Calculated properties

AlB2P2As (I-4m2), -1% biaxial strain in the (001) plane | DFT (PBEsol) | average volume per atom 15 Å³ per atom
Yb2FeSbO7 (Imma) | r2SCAN+U | average volume per atom 12 Å³ per atom
Ru₂BaSi₂ (I4/mmm) | DFT (r2SCAN) | average volume per atom 21 Å³ per atom
Mo₅VTi₂ (I4/mmm) | DFT (r2SCAN) | average volume per atom 15 Å³ per atom